Simulation summary

When Mg on Ga's site in Ca3Ga2P4 (C2/c) is calculated with DFT-HSE06, the (0/−) defect level above the top of the valence band is 0.01 eV and the (0/−) defect level below the bottom of the conduction band is 1.67 eV.
We ran DFT-HSE06 on C on B's site next to Mg on B's site in BN (F-43m) and found that its (+/0) defect level above the top of the valence band is 0.12 eV, its (+/0) defect level below the bottom of the conduction band is 5.68 eV, its (0/2−) defect level above the top of the valence band is 5.52 eV and its (0/2−) defect level below the bottom of the conduction band is 0.28 eV.
We ran r2SCAN with HSE06 band edges on a N substitutional on C in rhombohedral tetraboron carbide (site 6c at 0 0 0.11) and found that its (+/0) defect level above the top of the valence band is 1.55 eV and its (+/0) defect level below the bottom of the conduction band is 0.98 eV.
When interstitial H in Ba3Ir(CN)3 (P63/m) is calculated with DFT-HSE06, the (+/−) defect level above the top of the valence band is 0.75 eV and the (+/−) defect level below the bottom of the conduction band is 0.39 eV.
We ran DD-RSH-CAM on a Te vacancy in monoclinic Se₂TeZn₃ (Cc, no. 9) and found that its (2+/0) defect level above the top of the valence band is 1.38 eV and its (2+/0) defect level below the bottom of the conduction band is 1.43 eV.
We ran DFT-r2SCAN on H on O's site in amorphous SnO2 (mean over sites) (remark: the same calculation in HSE06 failed its lab check; a learned potential made the glass; only 2 of 6 sites gave a value) and found that its (+/−) defect level above the top of the valence band is 2.06 eV.
When O on Bi's site in Sr2MgBiSb (Cmc21) is calculated with DFT-HSE06, the (+/0) defect level above the top of the valence band is 0.89 eV, the (+/0) defect level below the bottom of the conduction band is 0.29 eV, the (0/−) defect level above the top of the valence band is 1.17 eV and the (0/−) defect level below the bottom of the conduction band is 0.00 eV.
We ran DFT-HSE06 on a C substitutional on O next to a F interstitial in baddeleyite (zirconium(IV) oxide) (remark: C_O–F_i(+3) can rearrange into a lower defect; C_O–F_i(+2) can rearrange into a lower defect; C_O–F_i can rearrange into a lower defect) and found that its (3+/2+) defect level above the top of the valence band is 2.98 eV and its (3+/2+) defect level below the bottom of the conduction band is 2.23 eV.
When a Cu vacancy in tetragonal AlBCu₂Se₄ (I4̄, no. 82) (site 2c at 0 0.5 0.25) is calculated with DFT-HSE06, the (0/−) defect level above the top of the valence band is 0.10 eV and the (0/−) defect level below the bottom of the conduction band is 2.54 eV.
When a P substitutional on S in monoclinic InS₃Si (C2/m, no. 12) (site 4i at 0.31 0 0.11) is calculated with DFT-HSE06, the (3+/+) defect level above the top of the valence band is 0.18 eV, the (3+/+) defect level below the bottom of the conduction band is 2.11 eV, the (+/−) defect level above the top of the valence band is 0.99 eV and the (+/−) defect level below the bottom of the conduction band is 1.30 eV.
We ran r2SCAN+rVV10 with HSE06 band edges on a P substitutional on Se in 4H-gallium monoselenide (site 2b at 1/3 2/3 0.61) and found that its (0/−) defect level above the top of the valence band is 0.09 eV and its (0/−) defect level below the bottom of the conduction band is 1.77 eV.
When a Ta substitutional on Ga in rhombohedral IGZO (R3m, no. 160) is calculated with DFT-HSE06 (remark: further charges may be stable), the (2+/+) defect level above the top of the valence band is 2.92 eV, the (2+/+) defect level below the bottom of the conduction band is 0.11 eV, the (+/0) defect level above the top of the valence band is 3.00 eV and the (+/0) defect level below the bottom of the conduction band is 0.03 eV.
When N on Si's site in BaSi7N10 (Pc) (site 2a at 0.42 0.03 0.34) is calculated with DD-RSH-CAM (remark: further charges may be stable), the (+/0) defect level above the top of the valence band is 1.97 eV, the (+/0) defect level below the bottom of the conduction band is 4.34 eV, the (0/−) defect level above the top of the valence band is 2.08 eV, the (0/−) defect level below the bottom of the conduction band is 4.22 eV, the (−/2−) defect level above the top of the valence band is 3.86 eV and the (−/2−) defect level below the bottom of the conduction band is 2.45 eV.
When S vacancy in PbS (Cmcm) is calculated with DFT-HSE06 (remark: further charges may be stable), the (2+/0) defect level above the top of the valence band is 1.06 eV and the (2+/0) defect level below the bottom of the conduction band is 0.55 eV.
We ran DFT-HSE06 on a Ni substitutional on Ta in double perovskite strontium yttrium tantalate (remark: further charges may be stable) and found that its (2+/−) defect level above the top of the valence band is 0.91 eV, its (2+/−) defect level below the bottom of the conduction band is 4.57 eV, its (−/2−) defect level above the top of the valence band is 2.34 eV, its (−/2−) defect level below the bottom of the conduction band is 3.13 eV, its (2−/3−) defect level above the top of the valence band is 2.62 eV and its (2−/3−) defect level below the bottom of the conduction band is 2.86 eV.
We ran DFT-HSE06 on F on O's site next to a vacancy of Si in ZrSiO4 (I41/amd) (remark: F_O–v_Si(+1) can rearrange into a lower defect; the host may rearrange around F_O–v_Si(+1); F_O–v_Si can rearrange into a lower defect) and found that its (+/0) defect level above the top of the valence band is 1.82 eV and its (+/0) defect level below the bottom of the conduction band is 4.63 eV.
We ran DFT-HSE06 on Al on Ti's site next to N on O's site in anatase TiO2 (I41/amd) and found that its (4+/+) defect level above the top of the valence band is 2.26 eV, its (4+/+) defect level below the bottom of the conduction band is 1.38 eV, its (+/2−) defect level above the top of the valence band is 2.40 eV and its (+/2−) defect level below the bottom of the conduction band is 1.25 eV.
We ran PBE0 on a Cl substitutional on O next to a Mg substitutional on Al in alpha-aluminum(III) oxide (remark: Cl_O–Mg_Al(-2) has rearranged away from the named sites; the host may rearrange around Cl_O–Mg_Al(-2); at or just beyond a band edge in HSE06) and found that its (0/2−) defect level above the top of the valence band is 8.61 eV and its (0/2−) defect level below the bottom of the conduction band is 0.25 eV.
We ran DFT-HSE06 on a F substitutional on O in double perovskite DyNbO₆Sr₂ (site 4e at 0.18 0.02 0.27) (remark: further charges may be stable; 4f levels left out) and found that its (+/0) defect level above the top of the valence band is 4.49 eV and its (+/0) defect level below the bottom of the conduction band is 0.38 eV.
We ran r2SCAN+rVV10 with HSE06 band edges on an In substitutional on Cd in orthorhombic ordered Hg₀.₅Cd₀.₅S (Pna2₁, no. 33) and found that its (+/0) defect level above the top of the valence band is 1.31 eV and its (+/0) defect level below the bottom of the conduction band is 0.01 eV.
We ran DD-RSH-CAM on a F vacancy in monoclinic lithium tetrafluoroaurate (C2/c, no. 15) (site 8f at 0.13 0.34 0.18) and found that its (+/0) defect level above the top of the valence band is 4.01 eV and its (+/0) defect level below the bottom of the conduction band is 4.02 eV.
When a Te vacancy in cubic Be₃Te₄Zn (P4̄3m, no. 215) is calculated with DD-RSH-CAM (remark: further charges may be stable), the (2+/0) defect level above the top of the valence band is 1.17 eV, the (2+/0) defect level below the bottom of the conduction band is 1.84 eV, the (0/−) defect level above the top of the valence band is 2.03 eV, the (0/−) defect level below the bottom of the conduction band is 0.98 eV, the (−/2−) defect level above the top of the valence band is 2.56 eV and the (−/2−) defect level below the bottom of the conduction band is 0.45 eV.
When Si on Al's site in amorphous Al3O3N (mean over sites) is calculated with DFT-HSE06 (remark: this method failed its lab check in oxides; a learned potential made the glass), the (+/0) defect level above the top of the valence band is 4.48 eV, the (+/0) defect level below the bottom of the conduction band is 0.09 eV, the (0/−) defect level above the top of the valence band is 3.57 eV, the (0/−) defect level below the bottom of the conduction band is 1.00 eV, the (+/−) defect level above the top of the valence band is 4.03 eV and the (+/−) defect level below the bottom of the conduction band is 0.54 eV.
When an Al-on-Ge antisite in monoclinic Al₂GeO₆Sr (C2/c, no. 15) is calculated with DFT-HSE06 (remark: further charges may be stable), the (0/−) defect level above the top of the valence band is 1.24 eV and the (0/−) defect level below the bottom of the conduction band is 4.38 eV.
We ran r2SCAN+rVV10 with HSE06 band edges on a N substitutional on S in 3R-tungsten(IV) sulfide (R3m, no. 160) (site 3a at 0 0 0.25) and found that its (0/−) defect level above the top of the valence band is 0.09 eV and its (0/−) defect level below the bottom of the conduction band is 1.51 eV.
When a Zn-on-Sn antisite in kesterite AZTS is calculated with DFT-HSE06, the (−/2−) defect level above the top of the valence band is 0.74 eV and the (−/2−) defect level below the bottom of the conduction band is 0.90 eV.
When interstitial H in SrAl4O7 (C2/c) is calculated with DFT-HSE06, the (+/−) defect level above the top of the valence band is 3.95 eV and the (+/−) defect level below the bottom of the conduction band is 1.60 eV.
We ran DD-RSH-CAM on F vacancy in Rb2NaHoF6 (I4/m) (site 4e at 0 0 0.26) (remark: 4f levels left out) and found that its (+/0) defect level above the top of the valence band is 10.28 eV, its (+/0) defect level below the bottom of the conduction band is 2.93 eV, its (0/−) defect level above the top of the valence band is 11.68 eV and its (0/−) defect level below the bottom of the conduction band is 1.53 eV.
When interstitial Na in Na4AgF5 (Immm) is calculated with DD-RSH-CAM (remark: further charges may be stable), the (+/0) defect level above the top of the valence band is 5.94 eV and the (+/0) defect level below the bottom of the conduction band is 1.75 eV.
When a Cl substitutional on O in wollastonite (monocalcium silicate) (P1̄, no. 2) (site 2i at 0.24 0.63 0.52) is calculated with r2SCAN with HSE06 band edges, the (+/−) defect level above the top of the valence band is 4.91 eV and the (+/−) defect level below the bottom of the conduction band is 1.75 eV.
We ran DFT-r2SCAN on substitutional In next to substitutional N in elemental silicon-I (remark: at or just beyond a band edge in HSE06) and found that its (0/−) defect level above the top of the valence band is 0.91 eV.
We ran r2SCAN with HSE06 band edges on interstitial H in Sr2TeF2 (I4/mmm) and found that its (0/−) defect level above the top of the valence band is 1.58 eV and its (0/−) defect level below the bottom of the conduction band is 1.54 eV.